## TiGeO4 (P-421m)
DFT (r2SCAN) results
volume of the conventional unit cell: 118.4 Å³
number of atoms in the cell: 12
volume per atom: 9.867 Å³

## TaPt8 (I4/mmm)
BEEF-vdW results
volume of the conventional unit cell: 288.0 Å³
number of atoms in the cell: 18

## PbAs (C2/m)
rev-vdW-DF2 results
volume of the conventional unit cell (Z = 12): 730.0 Å³
volume per atom: 30.42 Å³

## InBi (P4/mmm)
PET-OMAD-S (machine-learned potential) results
volume of the conventional unit cell: 56.82 Å³
number of atoms in the cell: 2
volume per atom: 28.41 Å³